When orpiment (As2S3) in P21/c is calculated with r2SCAN+rVV10, the unit cell volume (20 atoms) is 472.4 Å³.

We ran DFT-r2SCAN on CaY4Ga3 in I4/mcm and found that its unit cell volume is 833.9 Å³ and its number of atoms in the cell is 32.

When HF3 in P21/m is calculated with r2SCAN+D3(BJ) (remark: doubtful: it relaxed to a cell whose proportions differ from the given one's by over 8%), the unit cell volume (8 atoms) is 87.74 Å³.

We ran DFT-r2SCAN on KRbPdO2 in C2/m and found that its unit cell volume is 341.2 Å³, its number of atoms in the cell is 20 and its volume per atom is 17.06 Å³.

When K3FeO4 in Fmm2 is calculated with r2SCAN+U, the unit cell volume (Z = 4) is 547.8 Å³.

When CuSO4 in Pnma is calculated with vdW-DF2, the unit cell volume is 296.6 Å³, the number of formula units Z is 4 and the volume per atom is 12.36 Å³.

When Ba3SnS5 in P4/ncc is calculated with r2SCAN+rVV10, the unit cell volume is 1024 Å³ and the number of atoms in the cell is 36.

When Ta3NbB4 in Pm-3m is calculated with PET-OMat-S (machine-learned potential), the unit cell volume is 97.60 Å³, the number of atoms in the cell is 8 and the volume per atom is 12.20 Å³.